r²SCAN predicts that MgCdInBi in Pmmm (-0.8% uniaxial strain along [001]) has a longest distance from Cd to its first shell of neighbours of 3.440 Å.